Computed values

K2TlGdI6 (#5)
functional: r2SCAN+rVV10
nearest neighbours (Gd–I): 3.06 Å
nearest neighbours (Tl–I): 3.39 Å
nearest neighbours (K–I): 3.45 Å

Rb6CrF12 (P-1)
functional: r2SCAN meta-GGA
nearest neighbours (Cr–F): 1.81 Å
nearest neighbours (F–F): 1.96 Å
nearest neighbours (Rb–F): 2.60 Å